| Crystal | Symmetry | Functional | Remark | Result |
|---|---|---|---|---|
| La₂Fe₁₃Si₄ | C2/m | DFT-PBE | - | unit cell volume 522.5 Å³; number of atoms in the cell 38; volume per atom 13.75 Å³ |
| La₂Ru₂Zn | Immm | WC | - | unit cell volume (10 atoms) 209.1 Å³; volume per atom 20.91 Å³ |
| LaAlO₃ | P3m1 | RPBE | - | unit cell volume 71.27 Å³; number of formula units Z 1; volume per atom 14.25 Å³ |
| IrIn₃ | I4/mmm | DFT-r2SCAN | - | unit cell volume (16 atoms) 373.0 Å³; volume per atom 23.31 Å³ |
| Hf₆CCl₁₂ | R3̄ | r2SCAN+rVV10 | - | unit cell volume (hexagonal axes, 57 atoms) 1245 Å³ |
| Sc₄S₇O | Cm | SevenNet-0 (machine-learned potential) | doubtful: it relaxed to a cell whose proportions differ from the given one's by over 8% | unit cell volume (24 atoms) 454.0 Å³ |
| Sn2WMoSe8 | Imm2 | r2SCAN+rVV10 | - | unit cell volume (24 atoms) 556.0 Å³ |
| t-ZrO₂ | - | RPBE | - | unit cell volume 70.60 Å³; number of atoms in the cell 6 |